First-principles data

HSE06+SOC predicts that holes in monoclinic CaSn(PO4)2 (No. 12) has a S (900 K, doping 1e+18 cm⁻³) of 776 μV K⁻¹, a S (900 K, doping 1e+19 cm⁻³) of 577 μV K⁻¹, a S (900 K, doping 1e+20 cm⁻³) of 379 μV K⁻¹ and a S (900 K, doping 1e+21 cm⁻³) of 180 μV K⁻¹. HSE06+SOC gives electrons in Li4Sr3Sb4 (Immm) a S (900 K, doping 1e+18 cm⁻³) of -11 μV K⁻¹, a S (900 K, doping 1e+19 cm⁻³) of -14 μV K⁻¹, a S (900 K, doping 1e+20 cm⁻³) of -43 μV K⁻¹ and a S (900 K, doping 1e+21 cm⁻³) of -38 μV K⁻¹. DFT-r2SCAN gives the 99Ru Mössbauer spectrum of orthorhombic NbRuSi (No. 62) an isomer shift (IS) at the Ru site relative to Ru metal of -0.17 mm/s, a Ru Mössbauer quadrupole coupling constant e²qQ of 0.12 mm/s, a principal component of the electric field gradient at the ruthenium site of 1.49 ×10²¹ V/m² and a η_Q(Ru) of 0.03. r²SCAN+SOC gives tetragonal ordered Mg0.5Zn0.5SiAs2 (No. 82) an undoped thermopower at 900 K with ∇T along a of -339 μV K⁻¹ and a c-axis Seebeck coefficient α_c (undoped, T = 900 K) of -152 μV K⁻¹. DFT-r2SCAN gives orthorhombic Mn6Co5Ga (No. 65) a single-crystal elastic constant C11 of 293 GPa, a single-crystal elastic constant C12 of 42.7 GPa, a single-crystal elastic constant C13 of 106 GPa, a single-crystal elastic constant C22 of 307 GPa, a single-crystal elastic constant C23 of 114 GPa and a single-crystal elastic constant C33 of 240 GPa. r²SCAN+rVV10 predicts that C9H12BNO4 (P21) has an average atomic basin volume of carbon from Bader analysis of 9.2 Å³, an average atomic basin volume of hydrogen from Bader analysis of 4.2 Å³, an average atomic basin volume of boron from Bader analysis of 1.9 Å³, an average atomic basin volume of oxygen from Bader analysis of 17.4 Å³ and an average atomic basin volume of nitrogen from Bader analysis of 12.7 Å³. r²SCAN+U predicts that orthorhombic perovskite ScVO3 has a rigidity modulus of 82 GPa and an elastic modulus of 217 GPa. r²SCAN+rVV10 predicts that orthorhombic Na4Ba3As4 (No. 71) has an avg. Bader charge (Na) of 0.77 e, an avg. Bader charge (Ba) of 1.27 e and an avg. Bader charge (As) of -1.72 e. r²SCAN+SOC predicts that orthorhombic VOF (No. 62) has an orbital magnetic moment of vanadium with spins along the b axis of -0.030 μ_B and a V orbital moment for magnetization along the a axis of -0.032 μ_B. DFT-r2SCAN predicts that a (0001)-oriented surface of trigonal Ta3W8N16 (No. 164) has a work function of 7.14 eV. DFT-HSE06 predicts that monoclinic K3DyAs2S8 (No. 15) (remark: 4f levels left out) has a computed minimum direct band gap of 2.88 eV. r²SCAN+rVV10 gives WNb2S2Se4 (P3m1) a formation energy per atom of -0.84 eV atom⁻¹.